Calculated properties

According to mBEEF, SrSnS2 in Amm2 has a unit-cell volume (8 atoms) of 204.4 Å³ and a volume per atom of 25.56 Å³.
According to HSE, CaNi4O8 in R-3m has a volume of the conventional unit cell (hexagonal axes, 39 atoms) of 462.3 Å³.